Calculated properties

Formula  Space group  Functional  Result
Ca2Ag2Au  C2/m  r2SCAN meta-GGA  states at the Fermi level per eV per atom of its element (Ca 3d) 0.40; states at the Fermi level per eV per atom of its element (Ag 4d) 0.024; states at the Fermi level per eV per atom of its element (Au 5d) 0.037
Rh4Zn2InGa  P4/mmm  r2SCAN meta-GGA  states at the Fermi level per eV per atom of its element (Rh 4d) 0.45; states at the Fermi level per eV per atom of its element (Zn 3d) 0.012; states at the Fermi level per eV per atom of its element (In 5s) 0.031; states at the Fermi level per eV per atom of its element (In 5p) 0.13; states at the Fermi level per eV per atom of its element (Ga 4s) 0.026; states at the Fermi level per eV per atom of its element (Ga 4p) 0.13
Ba12Ir2Au5  C2/m  r2SCAN meta-GGA  states at the Fermi level per eV per atom of its element (Ba 5d) 0.64; states at the Fermi level per eV per atom of its element (Ir 5d) 0.10; states at the Fermi level per eV per atom of its element (Au 5d) 0.018
Ba6Ni25S27  Pm-3m  r2SCAN meta-GGA  states at the Fermi level per eV per atom of its element (Ba 5d) 0.11; states at the Fermi level per eV per atom of its element (Ni 3d) 1.06; states at the Fermi level per eV per atom of its element (S 3p) 0.47
CeSi2  I41/amd  r2SCAN meta-GGA  states at the Fermi level per eV per atom of its element (Ce 5d) 0.47; states at the Fermi level per eV per atom of its element (Ce 4f) 0.97; states at the Fermi level per eV per atom of its element (Si 3p) 0.21
ZrIn3  I4/mmm  r2SCAN meta-GGA  states at the Fermi level per eV per atom of its element (Zr 4d) 0.80; states at the Fermi level per eV per atom of its element (In 5s) 0.018; states at the Fermi level per eV per atom of its element (In 5p) 0.13
V4GaSn  P4/mmm  r2SCAN meta-GGA  states at the Fermi level per eV per atom of its element (V 3d) 1.08; states at the Fermi level per eV per atom of its element (Ga 4s) 0.020; states at the Fermi level per eV per atom of its element (Ga 4p) 0.098; states at the Fermi level per eV per atom of its element (Sn 5s) 0.046; states at the Fermi level per eV per atom of its element (Sn 5p) 0.087
HfTaN  C2/m  r2SCAN meta-GGA  states at the Fermi level per eV per atom of its element (Hf 5d) 0.17; states at the Fermi level per eV per atom of its element (Ta 5d) 0.33; states at the Fermi level per eV per atom of its element (N 2p) 0.047
AgAu5  P-62m  r2SCAN meta-GGA  states at the Fermi level per eV per atom of its element (Ag 4d) 0.050; states at the Fermi level per eV per atom of its element (Au 5d) 0.080
Ba7BiSb2O2  I4/mmm  r2SCAN+rVV10  states at the Fermi level per eV per atom of its element (Ba 5d) 0.58; states at the Fermi level per eV per atom of its element (Bi 6s) 0.014; states at the Fermi level per eV per atom of its element (Bi 6p) 0.062; states at the Fermi level per eV per atom of its element (Sb 5s) 0.004; states at the Fermi level per eV per atom of its element (Sb 5p) 0.066; states at the Fermi level per eV per atom of its element (O 2p) 0.008
Cr4N  I41md  r2SCAN meta-GGA  states at the Fermi level per eV per atom of its element (Cr 3d) 0.46; states at the Fermi level per eV per atom of its element (N 2p) 0.067
Sc5ZrIr6  Immm  r2SCAN meta-GGA  states at the Fermi level per eV per atom of its element (Sc 3d) 0.22; states at the Fermi level per eV per atom of its element (Zr 4d) 0.35; states at the Fermi level per eV per atom of its element (Ir 5d) 0.64
LaPdGe  P-6m2  r2SCAN meta-GGA  states at the Fermi level per eV per atom of its element (La 5d) 0.36; states at the Fermi level per eV per atom of its element (La 4f) 0.067; states at the Fermi level per eV per atom of its element (Pd 4d) 0.19; states at the Fermi level per eV per atom of its element (Ge 4s) 0.009; states at the Fermi level per eV per atom of its element (Ge 4p) 0.44
BaSn6Bi2  C2/m  r2SCAN+rVV10  states at the Fermi level per eV per atom of its element (Ba 5d) 0.21; states at the Fermi level per eV per atom of its element (Sn 5s) 0.065; states at the Fermi level per eV per atom of its element (Sn 5p) 0.25; states at the Fermi level per eV per atom of its element (Bi 6s) 0.020; states at the Fermi level per eV per atom of its element (Bi 6p) 0.21
Sc4Bi2SbAs  P2/m  r2SCAN+rVV10  states at the Fermi level per eV per atom of its element (As 4p) 0.055
Zr3Cu  Imm2  r2SCAN meta-GGA  states at the Fermi level per eV per atom of its element (Zr 4d) 0.89; states at the Fermi level per eV per atom of its element (Cu 3d) 0.11
CrPt12In3  P4/mmm  r2SCAN meta-GGA  states at the Fermi level per eV per atom of its element (Cr 3d) 1.31; states at the Fermi level per eV per atom of its element (Pt 5d) 0.86; states at the Fermi level per eV per atom of its element (In 5s) 0.084; states at the Fermi level per eV per atom of its element (In 5p) 0.084
LaPdGa3Ge  I4mm  r2SCAN meta-GGA  states at the Fermi level per eV per atom of its element (La 5d) 0.38; states at the Fermi level per eV per atom of its element (La 4f) 0.13; states at the Fermi level per eV per atom of its element (Pd 4d) 0.16; states at the Fermi level per eV per atom of its element (Ga 4s) 0.081; states at the Fermi level per eV per atom of its element (Ga 4p) 0.26; states at the Fermi level per eV per atom of its element (Ge 4s) 0.040
Ta2VRu  P4/mmm  r2SCAN meta-GGA  states at the Fermi level per eV per atom of its element (Ta 5d) 0.27; states at the Fermi level per eV per atom of its element (V 3d) 0.89; states at the Fermi level per eV per atom of its element (Ru 4d) 0.21
Y6Ge2TeS3  C2/m  r2SCAN meta-GGA  states at the Fermi level per eV per atom of its element (Y 4d) 0.45; states at the Fermi level per eV per atom of its element (Ge 4s) 0.002; states at the Fermi level per eV per atom of its element (Ge 4p) 0.11; states at the Fermi level per eV per atom of its element (Te 5s) 0.003; states at the Fermi level per eV per atom of its element (Te 5p) 0.079; states at the Fermi level per eV per atom of its element (S 3p) 0.046
SrAg3In4  P4/mmm  r2SCAN meta-GGA  states at the Fermi level per eV per atom of its element (Sr 4d) 0.46; states at the Fermi level per eV per atom of its element (Ag 4d) 0.054; states at the Fermi level per eV per atom of its element (In 5s) 0.084; states at the Fermi level per eV per atom of its element (In 5p) 0.45
Co3Rh5  Cmmm  r2SCAN meta-GGA  states at the Fermi level per eV per atom of its element (Co 3d) 0.91; states at the Fermi level per eV per atom of its element (Rh 4d) 0.89
CaPd2GeSi  P4/nmm  r2SCAN meta-GGA  states at the Fermi level per eV per atom of its element (Ca 3d) 0.36; states at the Fermi level per eV per atom of its element (Pd 4d) 0.28; states at the Fermi level per eV per atom of its element (Ge 4s) 0.078; states at the Fermi level per eV per atom of its element (Ge 4p) 0.43; states at the Fermi level per eV per atom of its element (Si 3p) 0.58
Sm2Cr2C3  C2/m  r2SCAN meta-GGA  states at the Fermi level per eV per atom of its element (Sm 5d) 0.46; states at the Fermi level per eV per atom of its element (Cr 3d) 1.03; states at the Fermi level per eV per atom of its element (C 2p) 0.092
Ba8PdPt2Au  P2/m  r2SCAN meta-GGA  states at the Fermi level per eV per atom of its element (Ba 5d) 0.45; states at the Fermi level per eV per atom of its element (Pd 4d) 0.036; states at the Fermi level per eV per atom of its element (Pt 5d) 0.045; states at the Fermi level per eV per atom of its element (Au 5d) 0.014
AgCu2GeS4  I-42m  r2SCAN meta-GGA  states at the Fermi level per eV per atom of its element (Ag 4d) 0.47; states at the Fermi level per eV per atom of its element (Cu 3d) 1.05; states at the Fermi level per eV per atom of its element (Ge 4s) 0.009; states at the Fermi level per eV per atom of its element (Ge 4p) 0.048; states at the Fermi level per eV per atom of its element (S 3p) 0.83
AgAuSn2  P21/m  r2SCAN meta-GGA  states at the Fermi level per eV per atom of its element (Ag 4d) 0.053; states at the Fermi level per eV per atom of its element (Au 5d) 0.11; states at the Fermi level per eV per atom of its element (Sn 5s) 0.10; states at the Fermi level per eV per atom of its element (Sn 5p) 0.48
Cu14InGa  P4/mmm  r2SCAN meta-GGA  states at the Fermi level per eV per atom of its element (Cu 3d) 0.10; states at the Fermi level per eV per atom of its element (In 5s) 0.11; states at the Fermi level per eV per atom of its element (In 5p) 0.45; states at the Fermi level per eV per atom of its element (Ga 4s) 0.11; states at the Fermi level per eV per atom of its element (Ga 4p) 0.46
TiNb14Cr  Cmmm  r2SCAN meta-GGA  states at the Fermi level per eV per atom of its element (Ti 3d) 1.21; states at the Fermi level per eV per atom of its element (Nb 4d) 1.01; states at the Fermi level per eV per atom of its element (Cr 3d) 0.79
Zr2Zn3In3  Pmmm  r2SCAN meta-GGA  states at the Fermi level per eV per atom of its element (Zr 4d) 0.69; states at the Fermi level per eV per atom of its element (Zn 3d) 0.008; states at the Fermi level per eV per atom of its element (In 5s) 0.012; states at the Fermi level per eV per atom of its element (In 5p) 0.14
Y2NiCu  P21/m  r2SCAN meta-GGA  states at the Fermi level per eV per atom of its element (Y 4d) 0.79; states at the Fermi level per eV per atom of its element (Ni 3d) 0.26; states at the Fermi level per eV per atom of its element (Cu 3d) 0.058
AgTe2  P63/mmc  r2SCAN+rVV10  states at the Fermi level per eV per atom of its element (Ag 4d) 0.14; states at the Fermi level per eV per atom of its element (Te 5s) 0.015; states at the Fermi level per eV per atom of its element (Te 5p) 0.58